First-principles data

Ti6CN5 (P-6m2) was studied in HSE06 (remark: doubtful), where its magnetic moment per atom equals 0.29 μB/atom.
MgRhPd$_{14}$ (Amm2, orthorhombic) was studied in r²SCAN, where its magnetic moment per atom equals 0.37 μB/atom.